First-principles data

1. Tm3B5O12 in Pmna, C on O's site, site 4g at 0.25 0.34 0.25: r2SCAN with HSE06 band edges (remark: further charges may be stable; 4f levels left out) (−/2−) level relative to the valence band maximum 4.52 eV, (−/2−) level's depth below the conduction band minimum 2.65 eV
2. Hf3ZrO8 in P1, Al on Zr's site: r2SCAN with HSE06 band edges (remark: further charges may be stable) (+/−) level relative to the valence band maximum 1.12 eV, (+/−) level's depth below the conduction band minimum 4.66 eV
3. calcite-type ScBO$_3$, Zr-for-Sc substitution: r2SCAN with HSE06 band edges (remark: further charges may be stable) (+/0) level relative to the valence band maximum 5.32 eV, (+/0) level's depth below the conduction band minimum 0.98 eV
4. B-Ta$_2$O$_5$ in C2/c, Pt interstitial: HSE06 (remark: further charges may be stable) (5+/4+) level relative to the valence band maximum 0.11 eV, (5+/4+) level's depth below the conduction band minimum 4.59 eV, (4+/2+) level relative to the valence band maximum 2.45 eV, (4+/2+) level's depth below the conduction band minimum 2.25 eV, (2+/0) level relative to the valence band maximum 2.86 eV, (2+/0) level's depth below the conduction band minimum 1.84 eV
5. Mg4ZnO5 in C2/m, Al on Zn's site: r2SCAN with HSE06 band edges (+/0) level relative to the valence band maximum 5.36 eV, (+/0) level's depth below the conduction band minimum 0.04 eV
6. α-Al2O3 in R-3c, Si on Al's site next to Zn on Al's site: r²SCAN (remark: some electrons of Si_Al–Zn_Al(-4) may be the host's own; Si_Al–Zn_Al(-4) may not be converged) (2−/4−) level relative to the valence band maximum 7.37 eV
7. rutile GeO$_2$ in P4$_2$/mnm, H interstitial paired with a vacancy on the O sublattice: r²SCAN (remark: the atom fills the vacancy; at or just beyond a band edge in HSE06) (+/−) level relative to the valence band maximum 3.03 eV
8. monoclinic HfO$_2$, vacancy on the Hf sublattice paired with a Nb-for-Hf substitution: PBE0 (remark: Nb_Hf–v_Hf(-4) may not be converged; Nb_Hf–v_Hf can rearrange into a lower defect) (3−/4−) level relative to the valence band maximum 5.20 eV
9. PdZnSr$_3$O$_6$ in R-3c, Zn-on-Pd antisite defect: HSE06 (remark: further charges may be stable) (0/−) level relative to the valence band maximum 0.99 eV, (0/−) level's depth below the conduction band minimum 2.83 eV, (−/2−) level relative to the valence band maximum 1.37 eV, (−/2−) level's depth below the conduction band minimum 2.45 eV
10. sinoite (Si$_2$N$_2$O), vacancy on the Si sublattice paired with an O-on-N antisite defect: PBE0 (remark: O_N–v_Si(-3) may not be converged; O_N–v_Si can rearrange into a lower defect) (2−/3−) level relative to the valence band maximum 3.75 eV
11. BiAg$_3$O$_3$ in I4$_1$, O interstitial: HSE06 (remark: further charges may be stable) (0/2−) level relative to the valence band maximum 1.19 eV, (0/2−) level's depth below the conduction band minimum 1.43 eV
12. β-Y$_2$Si$_2$O$_7$ in C2/m, vacancy on the Si sublattice: HSE06 (2+/+) level relative to the valence band maximum 1.61 eV, (2+/+) level's depth below the conduction band minimum 4.99 eV, (+/0) level relative to the valence band maximum 2.40 eV, (+/0) level's depth below the conduction band minimum 4.20 eV, (0/2−) level relative to the valence band maximum 2.94 eV, (0/2−) level's depth below the conduction band minimum 3.65 eV
13. wurtzite-derived MgGeN$_2$, H interstitial: DD-RSH-CAM (+/−) level relative to the valence band maximum 3.93 eV, (+/−) level's depth below the conduction band minimum 0.93 eV
14. Sc$_2$Pr$_2$BaO$_7$ in P4$_2$/mnm, Pr-on-Ba antisite defect: r2SCAN with HSE06 band edges (remark: further charges may be stable; 4f levels left out) (+/0) level relative to the valence band maximum 5.15 eV, (+/0) level's depth below the conduction band minimum 0.03 eV
15. h-InYO$_3$, Mg-for-Y substitution, site at 0 0 0, multiplicity 2, Wyckoff letter a: DD-RSH-CAM (remark: further charges may be stable) (2+/+) level relative to the valence band maximum 1.83 eV, (2+/+) level's depth below the conduction band minimum 2.94 eV, (+/0) level relative to the valence band maximum 1.87 eV, (+/0) level's depth below the conduction band minimum 2.90 eV, (0/−) level relative to the valence band maximum 2.01 eV, (0/−) level's depth below the conduction band minimum 2.76 eV
16. Li2(OH)I in Pnma, Ho on Li's site: DD-RSH-CAM (remark: 4f levels left out) (2+/+) level relative to the valence band maximum 4.66 eV, (2+/+) level's depth below the conduction band minimum 2.67 eV, (+/0) level relative to the valence band maximum 5.80 eV, (+/0) level's depth below the conduction band minimum 1.53 eV, (0/−) level relative to the valence band maximum 6.35 eV